Computed values

* PdSi2 (C2/m): PET-MAD-S 1.6 (machine-learned potential) cell volume V 188.5 Å³, number of atoms in the cell 12
* Y6WO12 (R-3): vdW-DF2 cell volume V (hexagonal axes, Z = 3) 819.6 Å³
* monoclinic V4Pd2AlBi (Cm, No. 8): PET-OMat-S (machine-learned potential) cell volume V (16 atoms) 251.3 Å³, volume per atom 15.71 Å³
* CsGeSbI6 (P312): optB88-vdW (remark: doubtful: it relaxed to a cell whose proportions differ from the given one's by over 8%) cell volume V (Z = 1) 429.7 Å³
* Ti4Pt4Sn3Si (P-43m): r²SCAN cell volume V 228.4 Å³, number of formula units Z 1
* rhombohedral SnSi3Ge4 (R3m, No. 160): GGA-PBE cell volume V (hexagonal axes) 570.8 Å³, number of formula units Z 3
* tetragonal BaIr2As2 (I4/mmm, No. 139): PET-MAD-S 1.6 (machine-learned potential) cell volume V 214.2 Å³, number of atoms in the cell 10
* rhombohedral CsRbF2 (R-3m, No. 166): PBE+D3 cell volume V (hexagonal axes) 312.7 Å³, number of formula units Z 3
* CuAu-ordered InGaP2 (P-4m2): GGA-PBE cell volume V 94.84 Å³, number of formula units Z 1
* orthorhombic BaBiCuTe3 (Cmcm, No. 63): GGA-PBEsol cell volume V (24 atoms) 737.0 Å³, volume per atom 30.71 Å³
* orthorhombic BaCa7Mg5 (Imm2, No. 44): r²SCAN cell volume V 937.0 Å³, number of formula units Z 2
* orthorhombic FeIn2Te4 (Pmn21, No. 31): r²SCAN cell volume V (14 atoms) 485.0 Å³